Computed values

With r²SCAN, we obtain for Ga<sub>2</sub>BAs<sub>3</sub> (#156) a unit cell volume of 118.3 Å³ and a number of atoms in the cell of 6. With SevenNet-0 (machine-learned potential), we obtain for Pd3AgCu2Au2 (R3m) a unit cell volume (hexagonal axes, 24 atoms) of 374.4 Å³. With PET-OMAD-S (machine-learned potential), we obtain for Mg<sub>4</sub>SbPN<sub>6</sub> (#8) a unit cell volume of 293.4 Å³ and a number of atoms in the cell of 24. With r²SCAN, we obtain for NaTaB<sub>2</sub>O<sub>6</sub> (#148) a unit cell volume (hexagonal axes) of 328.2 Å³ and a number of formula units Z of 3. Calculations on V<sub>2</sub>BeO<sub>6</sub> (#96) with r2SCAN+U yield a unit cell volume of 620.6 Å³ and a number of atoms in the cell of 36. Calculations on Cd<sub>3</sub>HgK<sub>2</sub>Te<sub>5</sub> (#2) with r²SCAN yield a unit cell volume of 824.6 Å³ and a number of formula units Z of 2. Calculations on Al<sub>3</sub>Ga<sub>2</sub>InP<sub>6</sub> (#6) with GFN1-xTB (tight binding) yield a unit cell volume of 268.9 Å³ and a number of formula units Z of 1. Calculations on diamond (C) with GFN1-xTB (tight binding) yield a unit cell volume of 44.53 Å³ and a number of atoms in the cell of 8. Calculations on Ru<sub>3</sub>SiGe<sub>4</sub> (#156) with PET-OMat-S (machine-learned potential) yield a unit cell volume of 144.9 Å³ and a number of atoms in the cell of 8. Calculations on Zr<sub>2</sub>Ge (#140) with r²SCAN yield a unit cell volume (12 atoms) of 240.5 Å³. With r²SCAN, we obtain for VAlO<sub>4</sub> (#216) a unit cell volume (Z = 4) of 504.0 Å³ and a volume per atom of 21.00 Å³. Calculations on SnGe<sub>3</sub>Te<sub>2</sub>Se<sub>2</sub> (#6) with rev-vdW-DF2 yield a unit cell volume of 217.2 Å³ and a number of formula units Z of 1. Calculations on Mg<sub>2</sub>NaRbH<sub>6</sub> (#123) with r²SCAN yield a unit cell volume (10 atoms) of 125.3 Å³. With r²SCAN, we obtain for NbLaO<sub>4</sub> (#115) a unit cell volume of 75.49 Å³ and a number of atoms in the cell of 6. With MS2, we obtain for Ra<sub>4</sub>TeSH<sub>4</sub> (#65) a unit cell volume of 536.5 Å³, a number of formula units Z of 2 and a volume per atom of 26.82 Å³. With HSE06, we obtain for CdMg<sub>4</sub>Se<sub>5</sub> (#160) a unit cell volume (hexagonal axes, 30 atoms) of 807.3 Å³ and a volume per atom of 26.91 Å³. Calculations on ReSTe (F-43m) with PBEsol yield a unit cell volume (48 atoms) of 1008 Å³ and a volume per atom of 21.00 Å³. With r²SCAN, we obtain for V<sub>2</sub>NaO<sub>4</sub> (#141) a unit cell volume (28 atoms) of 309.4 Å³. With PET-OMAD-S (machine-learned potential), we obtain for InTlCaBr<sub>4</sub> (#8) a unit cell volume (Z = 2) of 463.5 Å³. With r2SCAN+rVV10, we obtain for LaPtSb (F-43m) a unit cell volume of 315.6 Å³ and a number of formula units Z of 4. With r2SCAN+rVV10, we obtain for MgTe (P42/mnm) a unit cell volume of 278.1 Å³ and a number of atoms in the cell of 8. Calculations on ZrSi<sub>2</sub>O<sub>6</sub> (#15) with r²SCAN yield a unit cell volume of 957.6 Å³ and a number of formula units Z of 8. With r2SCAN+rVV10, we obtain for Ga<sub>2</sub>Fe<sub>2</sub>La (#139) a unit cell volume (Z = 2) of 184.3 Å³. Calculations on ZnTi4Se8I (R3m) with r2SCAN+rVV10 yield a unit cell volume (hexagonal axes) of 1335 Å³ and a number of formula units Z of 3.